DFT results

| crystal | symmetry | method | bulk modulus B_0 [GPa] | experiment |
|---|---|---|---|---|
| In4GaAlN6 | P3m1 | PET-MAD-S 1.6 (machine-learned potential) | 154 | - |
| HfRe2 | P63/mmc | DFT-r2SCAN | 276 | - |
| NaTl-type LiZn | Fd-3m | DFT-r2SCAN | 48 | - |
| rubidium hyperoxide | I4/mmm | PBE+D3 | 18 | - |
| GaBP2 | P-4m2 | PET-OMAD-S (machine-learned potential) | 115 | - |
| LaPtZn | Pnma | DFT-r2SCAN | 93 | - |
| LaCuZn | Pnma | DFT-PBE | 57 | - |
| layered perovskite Li2SrTa2O7 | I4/mmm | DFT-r2SCAN | 120 | - |
| Sr2PBr | R-3m | DFT-PBEsol | 33 | - |
| MoB3P5 | P3m1 | DFT-r2SCAN | 163 | - |
| zinc-blende copper monoiodide | - | vdW-DF | 32 | bulk modulus 35.5 GPa |
| Mo4SiP3 | P-6m2 | DFT-r2SCAN | 223 | - |